Computed values

* Al₄CaRhSi₂ (No. 123): PBEsol+DMFT electronic heat capacity coefficient γ 3.480 mJ/(mol K²)
* PdAu2In (F-43m): PBEsol+DMFT electronic heat capacity coefficient γ 2.964 mJ/(mol K²)
* ScCo (Pm-3m), (110) surface, 10.9 Å film: PBEsol+DMFT electronic heat capacity coefficient γ 7.698 mJ/(mol K²)
* CaFe2Si2 (I4/mmm), +2% uniaxial strain along [100], other dimensions held: PBEsol+DMFT electronic heat capacity coefficient γ 46.595 mJ/(mol K²)
* MgPdPt₄Sb (No. 123): PBEsol+DMFT electronic heat capacity coefficient γ 5.271 mJ/(mol K²)
* GeMoSi (No. 107): PBEsol+DMFT electronic heat capacity coefficient γ 0.609 mJ/(mol K²)
* ScPd (Cmmm): PBEsol+DMFT (remark: doubtful: differences from other cells or methods may come from unequal k-meshes, smearings or other settings) electronic heat capacity coefficient γ 2.994 mJ/(mol K²) [measured: ScPd (CsCl type, Pm-3m): Sommerfeld coefficient = 3.68 mJ/(mol K²)]
* FeRuTaZn (No. 44): PBEsol+DMFT electronic heat capacity coefficient γ 19.404 mJ/(mol K²)
* Sc3Ag3VSe8 (R-3m): PBEsol+DMFT electronic heat capacity coefficient γ 77.67 mJ/(mol K²)
* Ni3Cu2 (R-3m): PBEsol+DMFT electronic heat capacity coefficient γ 62.55 mJ/(mol K²)
* SSe₃V₂ (No. 31), -1.5% (001) biaxial strain: PBEsol+DMFT electronic heat capacity coefficient γ 27.024 mJ/(mol K²)
* FeLiO₆Pb₂ (No. 146): PBEsol+DMFT electronic heat capacity coefficient γ 65.94 mJ/(mol K²)
* Mo₈Nb₃W (No. 71), (001) surface plane, t_film = 9.5 Å: PBEsol+DMFT electronic heat capacity coefficient γ 41.24 mJ/(mol K²)
* Co₂CsP₂ (No. 139): PBEsol+DMFT electronic heat capacity coefficient γ 5.610 mJ/(mol K²)
* IrNiW₂ (No. 123): PBEsol+DMFT electronic heat capacity coefficient γ 9.056 mJ/(mol K²)
* Se₄SnTi (No. 12), -1.2% (100) biaxial strain: PBEsol+DMFT electronic heat capacity coefficient γ 4.668 mJ/(mol K²)
* A15 GeNb₃: PBEsol+DMFT electronic heat capacity coefficient γ 17.676 mJ/(mol K²) [measured: Sommerfeld coefficient = 30 mJ/(mol K²) (A15)]
* Ba6FeCoC8 (P-1): PBEsol+DMFT electronic heat capacity coefficient γ 63.44 mJ/(mol K²)
* Co2PtNi8 (C2/m): PBEsol+DMFT electronic heat capacity coefficient γ 225.9 mJ/(mol K²)
* Ir₆TiZr (No. 225), uniaxially strained by +1.6% along [001]: PBEsol+DMFT electronic heat capacity coefficient γ 12.368 mJ/(mol K²)
* cubic Laves phase Ni₂Sc: PBEsol+DMFT electronic heat capacity coefficient γ 4.917 mJ/(mol K²)
* C₂Mn₂Y (No. 139): PBEsol+DMFT electronic heat capacity coefficient γ 17.945 mJ/(mol K²)
* La₃RuSb (No. 221): PBEsol+DMFT electronic heat capacity coefficient γ 10.585 mJ/(mol K²)
* 1T-NbTe₂ (No. 164): PBEsol+DMFT electronic heat capacity coefficient γ 5.535 mJ/(mol K²) [measured: NbTe2 (C2/m): Sommerfeld coefficient = 3 mJ/(mol K²)]
* 1T-Te₂Ti, under +4.5% shear between [11̄00] and [0001]: PBEsol+DMFT electronic heat capacity coefficient γ 3.819 mJ/(mol K²)
* CoNi₂ (No. 139), +1% (001) biaxial strain: PBEsol+DMFT electronic heat capacity coefficient γ 75.00 mJ/(mol K²)
* CrHf₂N₂Zr (No. 38): PBEsol+DMFT electronic heat capacity coefficient γ 37.542 mJ/(mol K²)
* Sc3Co2Pd (P4/mmm), (110) surface, 4.4 Å film: PBEsol+DMFT electronic heat capacity coefficient γ 18.492 mJ/(mol K²)
* TiVW (No. 156): PBEsol+DMFT electronic heat capacity coefficient γ 11.538 mJ/(mol K²)
* TaRu (Cmmm): PBEsol+DMFT electronic heat capacity coefficient γ 4.438 mJ/(mol K²)
* HfSe₈V₂Zr (No. 10): PBEsol+DMFT electronic heat capacity coefficient γ 55.02 mJ/(mol K²)
* PtS₇Sn₂TeV (No. 8): PBEsol+DMFT electronic heat capacity coefficient γ 64.32 mJ/(mol K²)